Calculated properties

- perovskite-type Rh3SmB: r2SCAN mean Bader basin volume V_Bader of Sm 15.8 Å3, mean Bader basin volume V_Bader of Rh 17.3 Å3, mean Bader basin volume V_Bader of B 6.8 Å3
- Mg15Al intermetallic in P-6m2, No. 187: r2SCAN mean Bader basin volume V_Bader of Mg 14.7 Å3, mean Bader basin volume V_Bader of Al 59.1 Å3
- C10H6CrO5 in P-1, No. 2: r2SCAN+rVV10 mean Bader basin volume V_Bader of Cr 8.9 Å3, mean Bader basin volume V_Bader of H 5.1 Å3, mean Bader basin volume V_Bader of C 9.8 Å3, mean Bader basin volume V_Bader of O 18.6 Å3
- Pd2AgAl8 intermetallic in C2/m, No. 12: r2SCAN mean Bader basin volume V_Bader of Pd 29.2 Å3, mean Bader basin volume V_Bader of Ag 23.7 Å3, mean Bader basin volume V_Bader of Al 11.2 Å3